formula	symmetry	functional	result
Zr2CuGa2	C2/m	r²SCAN	ε$_{2}$^inter(3 eV) 11; ε$_{2}$^inter(5 eV) 10
Nb2 Rh1 Ti3	#65	r²SCAN	ε$_{2}$^inter(0.5 eV) 129; ε$_{2}$^inter(0.75 eV) 64; ε$_{2}$^inter(1 eV) 49; ε$_{2}$^inter(1.25 eV) 41; ε$_{2}$^inter(1.5 eV) 29; ε$_{2}$^inter(2 eV) 27
Mo1 Sc1	#129	r²SCAN	ε$_{2}$^inter(3 eV) 19; ε$_{2}$^inter(5 eV) 11
Zr2NbAu	P4/mmm	r²SCAN	ε$_{2}$^inter(0.5 eV) 75; ε$_{2}$^inter(0.75 eV) 63; ε$_{2}$^inter(1 eV) 40; ε$_{2}$^inter(1.25 eV) 32; ε$_{2}$^inter(1.5 eV) 24; ε$_{2}$^inter(2 eV) 19
Sc6GeTe3S2	C2/m	r²SCAN	ε$_{2}$^inter(3 eV) 7.7; ε$_{2}$^inter(5 eV) 7.3
Co1 Ga1 Pt2	#139	r²SCAN	ε$_{2}$^inter(3 eV) 18; ε$_{2}$^inter(5 eV) 6.5
Au3 Rb1 Tl4	#123	r²SCAN	ε$_{2}$^inter(0.5 eV) 63; ε$_{2}$^inter(0.75 eV) 28; ε$_{2}$^inter(1 eV) 17; ε$_{2}$^inter(1.25 eV) 17; ε$_{2}$^inter(1.5 eV) 15; ε$_{2}$^inter(2 eV) 16
Al1 In2 Pd4 Y1	#166	r²SCAN	ε$_{2}$^inter(0.5 eV) 66; ε$_{2}$^inter(0.75 eV) 32; ε$_{2}$^inter(1 eV) 23; ε$_{2}$^inter(1.25 eV) 20; ε$_{2}$^inter(1.5 eV) 14; ε$_{2}$^inter(2 eV) 7.5
In1 Ru2 Ta1	#123	r²SCAN	ε$_{2}$^inter(0.5 eV) 19; ε$_{2}$^inter(0.75 eV) 14; ε$_{2}$^inter(1 eV) 13; ε$_{2}$^inter(1.25 eV) 16; ε$_{2}$^inter(1.5 eV) 20; ε$_{2}$^inter(2 eV) 23
Ga6 Sc1 Zr2	#191	r²SCAN	ε$_{2}$^inter(3 eV) 17; ε$_{2}$^inter(5 eV) 13
Ca1 Pd6 Pt3 Sr2	#166	r²SCAN	ε$_{2}$^inter(3 eV) 9.8; ε$_{2}$^inter(5 eV) 5.1
Ca2 La1 Sn1	#123	r²SCAN	ε$_{2}$^inter(3 eV) 8.5; ε$_{2}$^inter(5 eV) 8.6
Al1 Cu5 Pd2	#55	r²SCAN	ε$_{2}$^inter(3 eV) 8.9; ε$_{2}$^inter(5 eV) 5.8
Co2 Fe2 Ga1 In1 Ti2	#115	r²SCAN	ε$_{2}$^inter(3 eV) 20; ε$_{2}$^inter(5 eV) 8.9
Fe1 Si3	#11	r²SCAN	ε$_{2}$^inter(3 eV) 22; ε$_{2}$^inter(5 eV) 17
Ca2 Ir1 P2 Pd1	#26	r²SCAN	ε$_{2}$^inter(3 eV) 10; ε$_{2}$^inter(5 eV) 5.9